compound & space group & case & theory & remark & spectral width of the emission at T = 300 K (e⁻ capture, initial q = 0) [eV] \\
\hline
Cs3AsS4 & Pnma & F on S's site, site 4c at 0.21 0.25 0.75 & r2SCAN+rVV10 with HSE06 band edges & further charges may be stable & 0.56 \\